Simulation summary

| Crystal | Symmetry | Method | Result |
|---|---|---|---|
| I1 Sb1 W1 | P-6m2, #187 | rev-vdW-DF2 | cell volume (Z = 2) 144.7 Å³ |
| Ga3 Li3 Ni2 | Pn-3m, #224 | r²SCAN | cell volume (Z = 2) 198.4 Å³ |
| Nd2Si2O7 | P41212 | r²SCAN | cell volume (Z = 4) 585.2 Å³ |
| Ge2 Si1 Sn3 | Imm2, #44 | GFN1-xTB (tight binding) | cell volume (Z = 2) 337.6 Å³ |
| S1 Sb6 Se3 Te5 | Cm, #8 | rVV10 | cell volume 936.6 Å³; number of formula units Z 2 |
| Ge2 S1 Te1 | Cm, #8 | GGA-PBEsol | cell volume 182.4 Å³; number of formula units Z 2 |
| C15 HfMo2 | - | r²SCAN+rVV10 | cell volume (24 atoms) 427.2 Å³ |
| Ba3In2O5Te | P4/mmm | HSE06 | cell volume 216.8 Å³; number of formula units Z 1 |
| Ag1 Ga1 Ti1 Zn1 | Pmmm, #47 | PET-OMat-S (machine-learned potential) | cell volume 64.73 Å³; number of atoms in the cell 4 |
| Hf4CN2 | P1 | PET-OMAD-S (machine-learned potential) | cell volume (14 atoms) 186.3 Å³ |
| La2Pt3PdSn2 | P3m1 | GGA-PBEsol | cell volume (Z = 1) 171.3 Å³ |
| C6H18Cl2CoN18O4 | P1, #1 | r²SCAN+rVV10 | cell volume (Z = 1) 440.0 Å³ |